Computed values

MgCrF6 (space group R-3, #148); harmonic phonons (r2SCAN+U, with PBE+U's Born charges); S_vib (298 K, r2SCAN+U) 165.6 J/(mol K); r2SCAN+U frequency of the lowest cell-doubling zone-boundary phonon (imaginary modes listed as negative) 81 cm⁻¹; ratio of upper to lower edge of the lowest phonon band gap (r2SCAN+U, 1 if no gap) 1.04; r2SCAN+U wavenumber of the highest optical mode at Γ excluding the non-analytical term 654 cm⁻¹; imaginary soft-mode frequency from r2SCAN with a Hubbard U correction (most negative value, 0 if none) 0 cm⁻¹; softest zone-centre optic mode frequency (r²SCAN+U, negative when imaginary) 119 cm⁻¹